{"formula": "Na2MnFeO4", "sg": "P2/m", "xc": "r²SCAN+U", "net magnetic moment [μB per formula unit]": 0.00}
{"formula": "larnite (C2S)", "xc": "r2SCAN", "magnetic moment [μB per formula unit]": 0.00}
{"formula": "CuPS3", "sg": "R-3", "xc": "r²SCAN+rVV10", "total magnetic moment [μB per formula unit]": 0.9}
{"formula": "Ba2SrSn2O7", "sg": "I4/mmm", "xc": "r2SCAN", "total spin moment [μB per formula unit]": 0.00}